We ran DFT-LDA on TiMnSb (space group P4/nmm) and found that its N(E) within ~0.2 eV of E_F is 0.550 states/eV per atom.